HSE06 run on KCe₂S₄ [#227] finished: calculated E_gap = 1.1 eV